We ran r2SCAN+U on Mg₂MnP₂O₈ (space group P2₁/c) (T = 300 K) and found that its lattice thermal conductivity is 5.2 W/(m K), its isotopically pure lattice thermal conductivity is 5.2 W/(m K), its lattice thermal conductivity in 100 nm grains is 3.8 W/(m K), its lattice thermal diffusivity is 2.4 mm²/s, its isochoric heat capacity is 2.16 MJ/(m³ K) and its heat capacity weighted anharmonic linewidth percent of frequency is 1.8.